Computed values

CaZnCdGaAl [No. 5]
functional: rVV10
remark: doubtful: it includes the strain energy of another functional's geometry
mixing energy relative to CaZn2GaAl and CaCd2GaAl in the Imm2 structure: 14.30 meV atom⁻¹